First-principles data

r²SCAN run on CsCl-type SiCo (space group Pm-3m) finished: magnetic moment = 0.94 μB per formula unit
r²SCAN run on tetragonal KPd4Pt4Si8 (space group P4) finished: magnetic moment = 0.00 μB/formula unit
HSE06 run on trigonal La3TiAl2O9 (space group P-3m1) (remark: another spin order may be lower) finished: net moment per formula unit = 1.00 μB
PBE run on monoclinic MoCrB8 (space group P2/m) finished: magnetic moment per formula unit = 0.00 μB
r²SCAN+SOC run on BeFe2Si (space group P4/mmm) (remark: other calculations of this phase find no net moment) finished: magnetic moment per formula unit = 1.32 μB
r²SCAN+U+rVV10 run on monoclinic MnFe6Sc4GaO18 (space group P21/c) (remark: the magnetic order is undecided) finished: magnetic moment = 0.00 μB per formula unit
r²SCAN run on BaMn2Bi2 (space group P-3m1) finished: total magnetic moment per formula unit = 0.00 μB
r²SCAN+rVV10 run on orthorhombic CdSnSbP (space group I212121) finished: net magnetic moment = 0.00 μB per formula unit
r²SCAN+rVV10 run on monoclinic CoNbTe2 (space group P21/c) finished: magnetic moment = 0.00 μB per formula unit
r²SCAN+U run on Na5Ti3O8 (space group F222) (remark: the magnetic order is undecided) finished: magnetic moment per formula unit = 1.00 μB
r²SCAN run on monoclinic Ru4Co3Ir5 (space group C2) (remark: another spin order may be lower) finished: total spin moment = 4.44 μB per formula unit
LDA run on hexagonal CeFe2Al3 (space group P6/mmm) finished: total magnetic moment = 0.00 μB/formula unit
r²SCAN run on trigonal Ba2Sc2Cu13 (space group P-3m1) finished: total magnetic moment = 0.00 μB/formula unit
PBEsol run on CoAg3Al3 (space group R3m) (remark: another spin order may be lower) finished: magnetic moment = 0.84 μB/formula unit
r²SCAN+rVV10 run on Sr(BrO3)2 (space group Fdd2) finished: magnetic moment per formula unit = 0.00 μB
r²SCAN run on rhombohedral Zr17N18 (space group R-3m) (remark: the magnetic order is undecided) finished: magnetic moment per formula unit = 0.96 μB
r²SCAN+rVV10 run on triclinic KPdAlCl6 (space group P-1) finished: magnetic moment = 0.00 μB per formula unit
r²SCAN run on tetragonal MnPd4Cu4 (space group I4/mmm) finished: magnetic moment per formula unit = 4.61 μB
PBEsol run on cubic MnCu2Ga (space group F-43m) (remark: another spin order may be lower) finished: total magnetic moment = 3.28 μB per formula unit
HSE06 run on rhombohedral CdZn4Se4S (space group R3m) finished: total magnetic moment = 0.00 μB per formula unit
r²SCAN+rVV10 run on BaPd2Bi2 (space group P21/m) finished: magnetic moment = 0.00 μB/formula unit
optB88-vdW run on orthorhombic ZrPo2Te3 (space group Cmcm) finished: total magnetization = 0.00 μB per formula unit
PBE+U run on triclinic HgMn6VO12 (space group P-1) (remark: another spin order may be lower) finished: net moment per formula unit = 25.0 μB
r²SCAN run on tetragonal LaTaSn (space group P4/nmm) finished: magnetic moment = 0.62 μB per formula unit
r²SCAN run on monoclinic LaCO (space group C2/m) finished: net magnetic moment = 0.00 μB per formula unit
r²SCAN run on cubic Pd3PtIn4 (space group Im-3m) finished: magnetic moment = 0.00 μB/formula unit
r²SCAN run on cubic perovskite potassium manganese trifluoride (remark: not the ground state) finished: net moment = 5.0 μB/formula unit
r²SCAN run on tetragonal MnAl3Ge (space group I4/mmm) finished: total spin moment = 0.00 μB/formula unit
r²SCAN run on tetragonal Ni8Si (space group I4/mmm) finished: magnetic moment = 3.90 μB per formula unit
GAM run on PuSi (space group Pnma) finished: magnetic moment = 6.1 μB per formula unit
r²SCAN run on hexagonal CaHg2 (space group P6/mmm) finished: net magnetic moment = 0.00 μB per formula unit
rev-vdW-DF2 run on hexagonal Mn2CSb (space group P63/mmc) (remark: another spin order may be lower) finished: magnetic moment = 4.16 μB per formula unit